Computed values

1. Zr$_{6}$In$_{5}$Al (Immm): r2SCAN mean ε2 over 800–2500 nm (interband only, no Drude term) 23
2. C$_{3}$H$_{5}$N$_{5}$ (P2$_{1}$/c): r²SCAN+rVV10 calculated minimum vertical gap between the valence and conduction bands 4.13 eV